Calculated properties

trigonal In5S4SbTe5 (space group P3m1, No. 156) by r2SCAN+D3(BJ) → volume of the conventional unit cell 409.4 Å³, number of atoms in the cell 15, volume per atom 27.29 Å³
monoclinic Hg3Se4Sn3Te2 (space group C2/m, No. 12) by r²SCAN → unit-cell volume (24 atoms) 648.4 Å³
rhombohedral CdTe (space group R-3m, No. 166) by rev-vdW-DF2 → unit cell volume (hexagonal axes, 12 atoms) 391.0 Å³
PaMn2 (space group Fd-3m) by r²SCAN → unit cell volume 395.3 Å³, number of atoms in the cell 24
hexagonal FeHf3Sn2Zr3 (space group P-62m, No. 189) by r2SCAN+rVV10 → volume of the conventional unit cell 186.9 Å³, number of atoms in the cell 9
tetragonal CoCuF6Li (space group P42nm, No. 102) by r2SCAN+U → unit-cell volume 191.9 Å³, number of formula units Z 2
Sc4GaN5 (space group C2/m) by r²SCAN → unit-cell volume 220.3 Å³, number of formula units Z 2
orthorhombic AuInSr (space group Pnma, No. 62) by HSE06 → unit-cell volume (Z = 4) 319.4 Å³
hexagonal B2Os3U (space group P6/mmm, No. 191) by r²SCAN → unit cell volume 79.02 Å³, number of atoms in the cell 6
tetragonal Al2BaO6Zr (space group P4/mmm, No. 123) by MACE-MPA-0 (machine-learned potential) → conventional cell volume 108.8 Å³, number of atoms in the cell 10, volume per atom 10.88 Å³
tetragonal LiMnSb (space group P4222, No. 93) by r²SCAN → volume of the unit cell (12 atoms) 268.0 Å³
rhombohedral Al2F9K3 (space group R3m, No. 160) by r²SCAN → unit-cell volume (hexagonal axes) 596.8 Å³, number of formula units Z 3